Computed values

At the r2SCAN level, Sr₂NiPdP₂ (#187) shows an unscreened Drude ħω_p of 4.50 eV, a lowest of the three principal unscreened plasma energies of 0.51 eV, a lowest bulk plasmon energy of 13.83 eV, a negative of the ratio of the real to the imaginary part of the permittivity at 633 nm of 0.25 and a solar-weighted absorptance of an optically thick sample of 48 %.
At the r²SCAN+rVV10 level, RbAg₃TeSe (#12) shows a hull distance of 32 meV atom⁻¹, an E_coh per atom of 3.05 eV/atom, a D_calc of 6.45 g cm⁻³ and a ΔHf (incl. SOC) of -0.458 eV/atom.
According to r2SCAN, Ti6Ga2P (P-62m) (remark: metallic, and in good metals electrons carry most of the heat) has an electronic thermal conductivity κe at 300 K estimated using the Wiedemann-Franz law of 18 W/mK, a bulk-to-shear modulus ratio of 1.68, a longitudinal wave velocity of 6.85 km s⁻¹, a shear sound velocity of 3.94 km s⁻¹, an average acoustic velocity of 4.38 km s⁻¹, a Debye temperature θD of 519 K and a lower limit of lattice thermal conductivity of 1.3 W/mK.
According to MACE-MPA-0 (machine-learned potential), TiNiCuAl (#216) (-0.5% biaxial strain in the (001) plane) has a lowest zone-center optical phonon frequency (negative if imaginary) of 118.8 cm⁻¹.
According to HSE06, O on P's site in In8As7P (F-43m) (remark: further charges may be stable) has an ε(0/1+) − Ev of 0.53 eV and an Ec − ε(0/1+) of 0.00 eV.
According to r2SCAN, Ag₃Sc₃ZrS₈ (#166) has a V/N of 20.6 A^3/atom.
According to PBEsol, LaBiO₂Te (#107) (on the lattice of LaYO2Te) (remark: without LO-TO splitting) has a maximum zone-center phonon frequency (no LO-TO splitting) of 425 cm⁻¹.
According to r²SCAN+rVV10, hexagonal Hf(0001) with a cubic LuIr₂(111) overlayer has a work of separation of 5.90 J/m2, a d_min (film–substrate) of 2.68 Å and a work function difference (film minus the substrate) of 0.880 eV.
At the r²SCAN with HSE06 band edges level, a Li dopant on a Mg site in Sr₂MgH₆ (#164) (in equilibrium with the phases into which the crystal would decompose) shows a defect formation energy at mid-gap of 1.23 eV.
According to r2SCAN, Ba2AgIn2 (C2/m) has a Ba-5d N(EF) per eV per Ba atom of 0.67, an Ag-4d N(EF) per eV per Ag atom of 0.066, an In-5s N(EF) per eV per In atom of 0.040 and an In-5p N(EF) per eV per In atom of 1.06.
At the r2SCAN level, CaNiSb₂ (#129) shows a nearest-neighbour Ni–Sb distance of 2.52 Å, a minimum Sb–Sb interatomic distance of 3.07 Å and a nearest-neighbour Ca–Ni distance of 3.28 Å.
According to r2SCAN, CdZnS2 (R3m) (+3% shear strain between [0001] and [11-20]) has a lowest zone-center optical phonon frequency (negative if imaginary) of 32.71 cm⁻¹.
At the r2SCAN level, CsAlH₂ (100) (#63) (11.9 Å film) shows a surface electron affinity χ of 1.42 eV.
At the SOGGA level, IrWO₄ (#109) (remark: doubtful) shows a V/N of 11.0 A^3/atom.
At the r²SCAN with HSE06 band edges level, a W dopant on a Ta site in BaTa₂O₆ (#162) shows a number of unpaired electrons per defect of charge +1 of 0.00, a number of unpaired electrons per defect of charge 0 of 1, a number of unpaired electrons per defect of charge -1 of 0.00 and a number of unpaired electrons per defect of charge -2 of 1.
At the r²SCAN+rVV10 with HSE06 band edges level, an O vacancy in C₆H₄Ag₂N₂O₅ (#14) (site 4e at 0.18 0.52 0.25, in equilibrium with the phases into which the crystal would decompose) (remark: further charges may be stable) shows an E_f(q = 0, EF = E_VBM) of 1.47 eV.
According to r2SCAN, NH₄Cu(HSeO₃)₂Cl (#62) has a hull distance of 45 meV atom⁻¹, an E_coh per atom of 3.50 eV/atom and a D_calc of 3.14 g cm⁻³.
According to rVV10, NbTiMoSe₆ (#156) has a magnetic moment of 0.02 Bohr magnetons per atom.
At the r²SCAN+U level, Sr₂FeNpO₆ (#14) shows a CBM effective mass of 8.50 m₀.
At the r2SCAN level, YPd₂Cu₂Ag (#44) shows a width of the energy range where the principal components of Re ε differ in sign of 0.00 eV and an avg. Im ε_inter for λ from 800 to 2500 nm of 39.
At the mBEEF level, Sb substituting for S in zinc-blende BeS (F-43m) (1 in 27) shows a net spin magnetization integrated over the cell of 1 Bohr magnetons and a maximum local spin moment of 0.257 Bohr magnetons.
At the SevenNet-l3i5 (machine-learned potential) level, a neutral S vacancy (site 3 of 6) in a sheet of Hf2S3Se (36-atom cell, from the pure elements) shows a formation energy E_f of 2.51 eV.
At the MACE-MPA-0 (machine-learned potential) level, Ir₂Ni (#164) (+1% uniaxial strain along [11-20]) shows a V/N of 13.5 A^3/atom.
At the LDA level, Pd₂S₃ (#166) shows an electronic density of states near the Fermi level (within about 0.2 eV) of 0.522 states/eV per atom.
At the HSE06 level, a C dopant on an O site in amorphous TaO (atomic ratio Ta:O = 28.6:71.4) (mean over sites) (remark: this method failed its lab check; a learned potential made the glass) shows an effective Hubbard correlation energy U of the defect in the +1 charge state of -0.11 eV, an effective Hubbard correlation energy U of the defect in the 0 charge state of 0.38 eV and an effective Hubbard correlation energy U of the defect in the -1 charge state of -0.60 eV.
Measurements on SnTe (Fm-3m) find a band gap of 0.18 eV (NaCl type, at L). According to HSE06, rock-salt SnTe (Fm-3m) has a calculated minimum direct band gap of 0.17 eV.
At the r²SCAN+U level, the (100) surface of Cs2NaCoF6 (C2/m) (ending in Cs over F) shows a mean in-plane tensile surface stress of 0.3 N/m.
According to r²SCAN+rVV10, amorphous TaAlOx (Ta:Al = 64:36) (remark: a learned potential made the glass) has a material density of 6.319 g cm⁻³, a Young modulus of 92.492 GPa, an average cation coordination number of 5.104, a bond length (mean) of 1.903 Å and an energy of formation ΔEf of -3.075 eV/atom.
At the r²SCAN+rVV10 level, NdCuTe₂ (#14) shows a V/N of 27.0 A^3/atom.
According to r²SCAN+rVV10, BaSrAu2Bi2 (P-3m1) has a CIE 1976 lightness of 79, a colour parameter a* of -6, a CIELAB b* of 4 and a C*ab of 7.
At the PET-OMat-S+D3(BJ) (machine-learned potential) level, a Bi dopant on a Te site in Li₈N₂Te (#109) (1 in 4) shows a substitutional energy of 1.59 eV.
According to r2SCAN, Ca2Bi2O7 (P-1) has a D_calc of 5.750 g cm⁻³, an avg. NN distance rNN of 2.054 Å, an a-axis length of 7.075 Å, a unit-cell parameter b of 7.460 Å, a c of 7.598 Å and an average distance from the Bi site to its first coordination shell of 2.037 Å.